Computed values

yttrium hafnium nitride Y2HfN3 in Immm by r²SCAN => colour CIELAB (L*) 42, colour CIELAB (a*) 63, colour CIELAB (b*) -3, colour CIELAB (C*) 63
(101) intermetallic Zr3Al2 surface in P4_2/mnm, Al termination above Zr by r²SCAN => tensile surface stress averaged over directions 1.4 N/m
ScOsGe in P-62m, (10-10) surface, 6.0 Å film by GGA-PBEsol => density of states within about 0.2 eV of the Fermi level 0.905 states/eV per atom
LaAsSe in P21/m by r2SCAN+rVV10 => shear modulus 43.6 GPa, Young's modulus 109 GPa, Poisson ratio 0.25, density 6.36 g/cm³, hydrostatic bulk modulus 71.4 GPa, universal anisotropy index 0.32
intermetallic Ca2AuZn3 in R-3m by PET-MAD-S 1.6 (machine-learned potential) (remark: without LO-TO splitting) => highest zone-center phonon frequency 207 cm-1
Sc6Ge2P3Se in C2/m by r²SCAN => mean interband ε2 from 800 to 2500 nm 18
MnNi2 in C2/m by r²SCAN => plasma frequency 5.27 eV, rms Fermi velocity 5.14 ×10⁵ m/s, resistivity times mean free path 11.0 ×10⁻¹⁶ Ω m², lowest plasma frequency 5.01 eV, highest plasma frequency 5.42 eV, resistivity times mean free path along best axis 9.92 ×10⁻¹⁶ Ω m²
sodium chromium oxide Na4CrO4 in P-1 by r2SCAN+U => elastic constant (C44) 26.3 GPa, elastic constant (C55) 26.7 GPa, elastic constant (C66) 32.3 GPa, elastic constant (C14) 2.6 GPa, elastic constant (C15) 8.3 GPa, elastic constant (C16) 0.2 GPa